Task: estimate the r²SCAN result for CaAgF6 [P-1, No. 2].
Answer: mean Bader effective charge QB of Ag 1.80 e, mean Bader effective charge QB of Ca 1.73 e and mean Bader effective charge QB of F -0.59 e

Task: estimate the r²SCAN+rVV10 result for CsRbPtS2 [Imm2, No. 44].
Answer: mean Bader effective charge QB of Cs 0.76 e, mean Bader effective charge QB of Rb 0.80 e, mean Bader effective charge QB of Pt 0.07 e and mean Bader effective charge QB of S -0.81 e

Q: What does r²SCAN+rVV10 give for spinel cadmium indium selenide [Fd-3m, No. 227]?
A: The mean Bader effective charge QB of Cd is 0.83 e, the mean Bader effective charge QB of In is 1.28 e and the mean Bader effective charge QB of Se is -0.85 e.

Q: What does r²SCAN give for Nb6CrGa2 [P-62m, No. 189]?
A: The mean Bader effective charge QB of Nb is 0.52 e, the mean Bader effective charge QB of Cr is -0.83 e and the mean Bader effective charge QB of Ga is -1.13 e.

Q: What does r²SCAN give for Au8ZnSn2 [C2/m, No. 12]?
A: The mean Bader effective charge QB of Au is -0.29 e, the mean Bader effective charge QB of Zn is 0.69 e and the mean Bader effective charge QB of Sn is 0.83 e.

Q: What does r²SCAN+rVV10 give for RbTl3Br8 [C2/m, No. 12]?
A: The mean Bader effective charge QB of Rb is 0.87 e, the mean Bader effective charge QB of Tl is 0.97 e and the mean Bader effective charge QB of Br is -0.47 e.

Q: What does r²SCAN give for Ti5MoC6 [C2/m, No. 12]?
A: The mean Bader effective charge QB of Ti is 1.78 e, the mean Bader effective charge QB of Mo is 1.60 e and the mean Bader effective charge QB of C is -1.75 e.

Task: estimate the r²SCAN+rVV10 result for CeSe2S [P21/m].
Answer: mean Bader effective charge QB of Ce 1.87 e, mean Bader effective charge QB of Se -0.40 e and mean Bader effective charge QB of S -1.07 e

Task: estimate the r²SCAN result for AgGaO(SO4) [C2/c, No. 15].
Answer: mean Bader effective charge QB of Ag 0.76 e, mean Bader effective charge QB of Ga 2.05 e, mean Bader effective charge QB of S 4.06 e and mean Bader effective charge QB of O -1.37 e

Q: What does r²SCAN give for Zr4NbRu5 [P4/mmm, No. 123]?
A: The mean Bader effective charge QB of Zr is 1.55 e, the mean Bader effective charge QB of Nb is 1.15 e and the mean Bader effective charge QB of Ru is -1.47 e.

Task: estimate the r²SCAN result for Y5In2As [I4/mcm].
Answer: mean Bader effective charge QB of Y 1.31 e, mean Bader effective charge QB of In -2.13 e and mean Bader effective charge QB of As -2.02 e

Task: estimate the r²SCAN+rVV10 result for BaMnSb2 [I4/mmm, No. 139].
Answer: mean Bader effective charge QB of Ba 1.28 e, mean Bader effective charge QB of Mn 0.65 e and mean Bader effective charge QB of Sb -0.97 e

Task: estimate the r²SCAN+rVV10 result for Fr2RbYCl6 [Fm-3m, No. 225].
Answer: mean Bader effective charge QB of Fr 0.91 e, mean Bader effective charge QB of Rb 0.85 e, mean Bader effective charge QB of Y 2.17 e and mean Bader effective charge QB of Cl -0.81 e

Task: estimate the r²SCAN+rVV10 result for CuAlCOCl4 [P-1, No. 2].
Answer: mean Bader effective charge QB of Cu 0.74 e, mean Bader effective charge QB of Al 2.46 e, mean Bader effective charge QB of C 1.09 e, mean Bader effective charge QB of O -1.17 e and mean Bader effective charge QB of Cl -0.78 e

Q: What does r²SCAN give for Ag5Al [P-62m, No. 189]?
A: The mean Bader effective charge QB of Ag is -0.20 e and the mean Bader effective charge QB of Al is 1.01 e.

Q: What does r²SCAN give for EuAg4Sb2 [R-3m, No. 166]?
A: The mean Bader effective charge QB of Eu is 1.34 e, the mean Bader effective charge QB of Ag is -0.04 e and the mean Bader effective charge QB of Sb is -0.59 e.